Simulation summary

calcium zinc germanide (CaZnGe) (P63/mmc) / r2SCAN + spin-orbit coupling (remark: The undoped crystal's own electrons and holes change the coefficient by 10 μV/K or more up to 10²⁰ per cm³ at 300 K, up to 10²⁰ at 600 K and up to 10²⁰ at 900 K, and the second set's often at heavier doping and lower temperature too. Those values, of which some even have their sign reversed, hang on the overlap, and on giving electrons and holes the same relaxation time. r2SCAN can close a real gap. HSE06 gives these bands no gap) / undoped conductivity over relaxation time (300 K) 29 ×10¹⁸ per Ω m s / undoped conductivity over relaxation time (600 K) 35 ×10¹⁸ per Ω m s / undoped conductivity over relaxation time (900 K) 43 ×10¹⁸ per Ω m s